[r2SCAN with HSE06 band edges] NaY(PO₄)F (space group C2/m), F vacancy (remark: further charges may be stable): number of singly occupied orbitals in the +1 charge state = 0.00, number of singly occupied orbitals in the 0 charge state = 1, number of singly occupied orbitals in the -1 charge state = 0.00
[r2SCAN with HSE06 band edges] α-Si3N4 (space group P31c), C on N's site, site 2a at 0 0 0.29: number of singly occupied orbitals in the +1 charge state = 0.00, number of singly occupied orbitals in the 0 charge state = 1, number of singly occupied orbitals in the -1 charge state = 0.00
[r2SCAN with HSE06 band edges] ScNbO4 (space group Pnc2), Mg on Sc's site: number of singly occupied orbitals in the +2 charge state = 1, number of singly occupied orbitals in the +1 charge state = 0.00, number of singly occupied orbitals in the 0 charge state = 1, number of singly occupied orbitals in the -1 charge state = 0.00
[r2SCAN+rVV10 with HSE06 band edges] Mg₂SnSiAs₄ (space group I-4), Si-site P: number of singly occupied orbitals in the +1 charge state = 0.00, number of singly occupied orbitals in the 0 charge state = 1, number of singly occupied orbitals in the -1 charge state = 0.00
[r2SCAN+rVV10 with HSE06 band edges] InAs (indium(III) arsenide), In-site Mn: number of singly occupied orbitals in the 0 charge state = 4, number of singly occupied orbitals in the -1 charge state = 5
[r2SCAN with HSE06 band edges] Mg3Al2Si3O12 (space group Ia-3d), P on Si's site: number of singly occupied orbitals in the +1 charge state = 0.00, number of singly occupied orbitals in the 0 charge state = 1, number of singly occupied orbitals in the -1 charge state = 0.00
[r2SCAN+rVV10 with HSE06 band edges] molybdenum(VI) oxide-II, native Mo interstitial (remark: further charges may be stable): number of singly occupied orbitals in the -1 charge state = 1, number of singly occupied orbitals in the -2 charge state = 0.00
[r2SCAN with HSE06 band edges] LiInMo₃O₈ (space group P3m1), In vacancy: number of singly occupied orbitals in the -2 charge state = 1, number of singly occupied orbitals in the -3 charge state = 0.00
[r2SCAN with HSE06 band edges] Hf₃SiO₈ (space group I-42m), Hf-site Nb, 4d site at (0, 0.5, 0.25): number of singly occupied orbitals in the +1 charge state = 0.00, number of singly occupied orbitals in the 0 charge state = 1, number of singly occupied orbitals in the -1 charge state = 2, number of singly occupied orbitals in the -3 charge state = 0.00
[r2SCAN with HSE06 band edges] Sr₂Al₂O₅ (space group Ima2), O vacancy, Wyckoff 8c, x = 0.01, y = 0.75, z = 0.25 (remark: further charges may be stable): number of singly occupied orbitals in the +2 charge state = 0.00, number of singly occupied orbitals in the +1 charge state = 1, number of singly occupied orbitals in the 0 charge state = 0.00
[r2SCAN+rVV10 with HSE06 band edges] SiSe₂ (silicon diselenide) (space group I-42d), Si-site B (remark: further charges may be stable): number of singly occupied orbitals in the 0 charge state = 1, number of singly occupied orbitals in the -1 charge state = 0.00
[r2SCAN with HSE06 band edges] Mg₂ZnSeS₂ (space group Cmc2₁), Se-site N (remark: further charges may be stable): number of singly occupied orbitals in the +2 charge state = 1, number of singly occupied orbitals in the 0 charge state = 1, number of singly occupied orbitals in the -1 charge state = 0.00
[r2SCAN with HSE06 band edges] Y₃CuGeS₇ (space group P6₃), S-site N, 2b position, fractional coordinates 1/3, 2/3, 0.79 (remark: further charges may be stable): number of singly occupied orbitals in the 0 charge state = 1, number of singly occupied orbitals in the -1 charge state = 0.00
[r2SCAN+rVV10 with HSE06 band edges] Ag2CdSiTeSe3 (space group Cm), Ni on Cd's site: number of singly occupied orbitals in the 0 charge state = 2, number of singly occupied orbitals in the -1 charge state = 1
[r2SCAN with HSE06 band edges] Ca2HfZrO6 (space group P21/c), F on O's site, site 4e at 0.35 0.04 0.25 (remark: further charges may be stable): number of singly occupied orbitals in the +1 charge state = 0.00, number of singly occupied orbitals in the 0 charge state = 1
[r2SCAN with HSE06 band edges] cotunnite-type calcium hydride (space group Pnma), Ca-site Sc (remark: further charges may be stable): number of singly occupied orbitals in the +1 charge state = 0.00, number of singly occupied orbitals in the 0 charge state = 1